DFT results

PBEsol predicts that TiTa₂Si₅Ge (C2) has a conventional cell volume (18 atoms) of 259.1 Å³.
PET-MAD-S 1.6 (machine-learned potential) predicts that Pd₅In (P6̄m2) has a unit cell volume of 95.68 Å³ and a number of atoms in the cell of 6.
r2SCAN+rVV10 predicts that CoTiW₂S₆ (Pmmn) has a unit cell volume of 650.4 Å³ and a number of formula units Z of 4.
PBEsol gives HgSe₂ (Fm3̄m) a volume of the conventional unit cell (12 atoms) of 295.6 Å³ and a volume per atom of 24.64 Å³.
PBEsol predicts that YAl₂BN₄ (Pm) has a unit-cell volume (8 atoms) of 95.89 Å³.
PBEsol gives CdZn₃Te₄ (P4̄3m) a unit cell volume (8 atoms) of 235.9 Å³.
PBE gives InLi₃O₂ (Cmme) a unit cell volume (24 atoms) of 356.5 Å³.
PBE gives MgV₃Sn (R3̄m) a volume of the unit cell (hexagonal axes) of 528.6 Å³ and a number of atoms in the cell of 30.